- La<sub>2</sub>Mo<sub>3</sub>O<sub>12</sub> (C2/c): r²SCAN vibrational entropy (50 K) 39 J/(mol K), vibrational entropy (100 K) 119 J/(mol K), vibrational entropy (200 K) 267 J/(mol K), vibrational entropy (298 K) 384 J/(mol K), vibrational entropy (600 K) 634 J/(mol K), vibrational entropy (1000 K) 838 J/(mol K); vs expt.: standard entropy 390 J/(mol K) (monoclinic)
- Mn<sub>2</sub>Ru(CN)<sub>6</sub> (P-31m): r²SCAN vibrational entropy (50 K) 20 J/(mol K), vibrational entropy (100 K) 72 J/(mol K), vibrational entropy (200 K) 186 J/(mol K), vibrational entropy (298 K) 280 J/(mol K), vibrational entropy (600 K) 483 J/(mol K), vibrational entropy (1000 K) 651 J/(mol K)
- Y<sub>3</sub>Al<sub>2</sub> (P4<sub>2</sub>/mnm): r²SCAN vibrational entropy (50 K) 18.0 J/(mol K), vibrational entropy (100 K) 61.0 J/(mol K), vibrational entropy (200 K) 129.5 J/(mol K), vibrational entropy (298 K) 175.5 J/(mol K), vibrational entropy (600 K) 260.0 J/(mol K), vibrational entropy (1000 K) 323.5 J/(mol K)
- La<sub>3</sub>ScS<sub>6</sub> (Pnnm): r²SCAN vibrational entropy (50 K) 28 J/(mol K), vibrational entropy (100 K) 97 J/(mol K), vibrational entropy (200 K) 224 J/(mol K), vibrational entropy (298 K) 313 J/(mol K), vibrational entropy (600 K) 481 J/(mol K), vibrational entropy (1000 K) 607 J/(mol K)
- Sr<sub>4</sub>GaTaO<sub>8</sub> (Cmmm): r²SCAN vibrational entropy (50 K) 25 J/(mol K), vibrational entropy (100 K) 95 J/(mol K), vibrational entropy (200 K) 232 J/(mol K), vibrational entropy (298 K) 339 J/(mol K), vibrational entropy (600 K) 557 J/(mol K), vibrational entropy (1000 K) 729 J/(mol K)
- YCu4Al8 (I4/mmm): r²SCAN vibrational entropy (50 K) 18 J/(mol K), vibrational entropy (100 K) 90 J/(mol K), vibrational entropy (200 K) 238 J/(mol K), vibrational entropy (298 K) 348 J/(mol K), vibrational entropy (600 K) 563 J/(mol K), vibrational entropy (1000 K) 725 J/(mol K)
- PBr<sub>5</sub> (Pbcm): r2SCAN+rVV10 vibrational entropy (50 K) 59.4 J/(mol K), vibrational entropy (100 K) 123.0 J/(mol K), vibrational entropy (200 K) 205.8 J/(mol K), vibrational entropy (298 K) 259.8 J/(mol K), vibrational entropy (600 K) 360.0 J/(mol K), vibrational entropy (1000 K) 435.6 J/(mol K)
- ordered W<sub>0.875</sub>Mo<sub>0.125</sub> (R-3m): r²SCAN vibrational entropy (50 K) 1.9 J/(mol K), vibrational entropy (100 K) 9.3 J/(mol K), vibrational entropy (200 K) 22.6 J/(mol K), vibrational entropy (298 K) 31.8 J/(mol K), vibrational entropy (600 K) 48.7 J/(mol K), vibrational entropy (1000 K) 61.3 J/(mol K)
- Cd<sub>2</sub>SiO<sub>4</sub> (Fddd): r²SCAN vibrational entropy (50 K) 14.0 J/(mol K), vibrational entropy (100 K) 44.8 J/(mol K), vibrational entropy (200 K) 103.6 J/(mol K), vibrational entropy (298 K) 150.5 J/(mol K), vibrational entropy (600 K) 252.7 J/(mol K), vibrational entropy (1000 K) 336.0 J/(mol K)
- AgAu<sub>2</sub>O<sub>4</sub> (I4<sub>1</sub>/a): r²SCAN vibrational entropy (50 K) 16.8 J/(mol K), vibrational entropy (100 K) 51.1 J/(mol K), vibrational entropy (200 K) 112.0 J/(mol K), vibrational entropy (298 K) 162.4 J/(mol K), vibrational entropy (600 K) 268.8 J/(mol K), vibrational entropy (1000 K) 354.2 J/(mol K)
- CsYbS<sub>2</sub> (R-3m): r2SCAN+rVV10 vibrational entropy (50 K) 23.6 J/(mol K), vibrational entropy (100 K) 60.0 J/(mol K), vibrational entropy (200 K) 115.6 J/(mol K), vibrational entropy (298 K) 152.4 J/(mol K), vibrational entropy (600 K) 220.4 J/(mol K), vibrational entropy (1000 K) 270.8 J/(mol K)
- AgCO2 (P21/c): r²SCAN vibrational entropy (50 K) 0.46 k_B per atom, vibrational entropy (100 K) 1.13 k_B per atom, vibrational entropy (200 K) 2.15 k_B per atom, vibrational entropy (298 K) 2.90 k_B per atom, vibrational entropy (600 K) 4.47 k_B per atom, vibrational entropy (1000 K) 5.83 k_B per atom